Calculated properties

PBE gives LaIr5B4 (P2/m) a unit cell volume of 129.1 Å³ and a number of atoms in the cell of 10.
PBEsol predicts that Si4CGe3 (Amm2) has a unit cell volume (16 atoms) of 292.1 Å³.
r2SCAN predicts that Hf2PdH2 (I4/mmm) has a unit cell volume (Z = 2) of 124.7 Å³ and a volume per atom of 12.47 Å³.
r2SCAN gives Y2TiWO8 (C2) a unit cell volume of 287.3 Å³ and a number of atoms in the cell of 24.
r2SCAN+SOC predicts that Pt has a unit cell volume of 61.18 Å³ and a number of atoms in the cell of 4.
SevenNet-0 (machine-learned potential) predicts that C40 NbSi2 (P6422) has a unit cell volume of 133.1 Å³ and a number of formula units Z of 3.
PBE gives Mg5ZnO6 (C2/m) a unit cell volume (24 atoms) of 232.4 Å³.
PET-OMat-S (machine-learned potential) predicts that Ga3AlP3As (Cm) has a unit cell volume of 344.6 Å³ and a number of atoms in the cell of 16.
PBEsol predicts that Al2CS (R3m) has a unit cell volume (hexagonal axes, Z = 3) of 189.1 Å³.
r2SCAN predicts that Ni2Te (P4/nmm) has a unit cell volume of 88.44 Å³, a number of formula units Z of 2 and a volume per atom of 14.74 Å³.
PET-OMAD-S (machine-learned potential) gives K2PtCl6-type Rb2WCl6 a unit cell volume of 954.4 Å³ and a number of formula units Z of 4.
HSE06 predicts that Cs2SiClBr5 (I4mm) has a unit cell volume (Z = 2) of 640.6 Å³.